Computed values

Formula & Space group & Functional & Remark & Result \\
\hline
Hf$_3$ZrC$_2$N$_2$ & P4/mmm, no. 123 & HSE06 hybrid DFT & - & volume of the unit cell (8 atoms) 96.89 Å³; volume per atom 12.11 Å³ \\
ZnBeI$_4$ & Pnma, no. 62 & r2SCAN+rVV10 & - & volume of the conventional unit cell (Z = 4) 824.4 Å³ \\
FeTaO$_2$Se$_2$ & P2/m, no. 10 & GGA-PBEsol & - & cell volume 93.88 Å³; number of atoms in the cell 6 \\
Ge$_5$As$_2$Te$_8$ & P-3m1, no. 164 & r2SCAN+D4 & - & conventional cell volume (15 atoms) 404.1 Å³; volume per atom 26.94 Å³ \\
RuAu$_5$ & Cmmm, no. 65 & r2SCAN meta-GGA & - & unit-cell volume 205.8 Å³; number of formula units Z 2; volume per atom 17.15 Å³ \\
In$_6$WO$_{12}$ & R-3, no. 148 & GGA-PBE & - & unit-cell volume (hexagonal axes) 728.5 Å³; number of formula units Z 3; volume per atom 12.78 Å³ \\
Mg2IrH7 & R-3m & r2SCAN meta-GGA & - & conventional cell volume (hexagonal axes) 303.3 Å³; number of atoms in the cell 30 \\
Sc2AlInO6 & P21/c & r2SCAN+rVV10 & - & volume of the conventional unit cell (20 atoms) 209.4 Å³ \\
Sr$_3$W$_2$O$_9$ & C2/c, no. 15 & r2SCAN meta-GGA & - & unit cell volume (56 atoms) 723.0 Å³ \\
SrCaZrMoO$_6$ & Pmmm, no. 47 & GGA-PBEsol & - & unit cell volume (Z = 1) 130.4 Å³ \\
YNi2Ga & P63/mmc & GGA-PBEsol & - & volume of the unit cell 127.1 Å³; number of formula units Z 2 \\
δ-NbN & - & GGA-PBE & - & unit-cell volume 85.84 Å³; number of atoms in the cell 8 \\
orthorhombic NdNi₂Al₅ intermetallic & Immm, no. 71 & r2SCAN meta-GGA & - & conventional cell volume (16 atoms) 265.9 Å³ \\
CaFeF6 & P21 & r2SCAN+U & - & cell volume 205.6 Å³; number of atoms in the cell 16; volume per atom 12.85 Å³ \\
Ti$_2$N$_2$O & Cmc2$_1$, no. 36 & MACE-MPA-0 (machine-learned potential) & - & unit-cell volume 337.0 Å³; number of formula units Z 4 \\
Ti6C4Sb3 & P-6m2 & r2SCAN meta-GGA & - & cell volume 198.2 Å³; number of atoms in the cell 13 \\
Ca$_2$AlNbO$_6$ & I4/m, no. 87 & r2SCAN meta-GGA & - & volume of the unit cell 221.8 Å³; number of atoms in the cell 20 \\
MgHgF$_4$ & Cmmm, no. 65 & CHGNet 0.3.0 (machine-learned potential) & - & volume of the unit cell 173.5 Å³; number of formula units Z 2 \\
PbTa$_3$S$_6$ & P6$_3$/mcm, no. 193 & r2SCAN meta-GGA & - & volume of the unit cell 436.2 Å³; number of formula units Z 2; volume per atom 21.81 Å³ \\
Li2HgSiS2Se2 & Fmm2 & HSE06 hybrid DFT & - & unit cell volume (Z = 4) 712.2 Å³ \\
MnFeAl$_2$ & I-4m2, no. 119 & MACE-MPA-0 (machine-learned potential) & - & volume of the unit cell 104.4 Å³; number of atoms in the cell 8 \\
Pt$_5$InAs & P4/mmm, no. 123 & MACE-MPA-0 (machine-learned potential) & - & cell volume (Z = 1) 117.2 Å³ \\
BaAl$_2$O(BO$_3$)$_2$ & R32, no. 155 & r2SCAN meta-GGA & - & cell volume (hexagonal axes, Z = 3) 535.7 Å³ \\
Cu$_2$RuO$_5$ & C2/c, no. 15 & r2SCAN meta-GGA & - & unit cell volume 329.3 Å³; number of formula units Z 4 \\
half-Heusler NbRuSb & F-43m, no. 216 & r2SCAN meta-GGA & - & cell volume 233.9 Å³; number of formula units Z 4 \\
Hf$_3$SiC & Cmcm, no. 63 & MACE-MPA-0 (machine-learned potential) & - & conventional cell volume 326.1 Å³; number of atoms in the cell 20 \\
rock-salt ZrN & Fm-3m & AM05 & - & volume of the unit cell (Z = 4) 94.19 Å³ \\
Mg$_4$FeO$_5$ & C2/m, no. 12 & r2SCAN+U & - & unit cell volume 380.0 Å³; number of atoms in the cell 40 \\
Ba2Ir & P63mc & HSE12 & - & unit-cell volume (6 atoms) 269.9 Å³ \\
BaCaLaNbO$_6$ & Cm, no. 8 & GGA-PBEsol & - & volume of the conventional unit cell (Z = 2) 297.7 Å³ \\
Au$_3$Si & Pmmm, no. 47 & GGA-PBEsol & - & cell volume 66.64 Å³; number of atoms in the cell 4 \\
ThFe2 & Fd-3m & r2SCAN meta-GGA & doubtful & unit cell volume 418.0 Å³; number of formula units Z 8 \\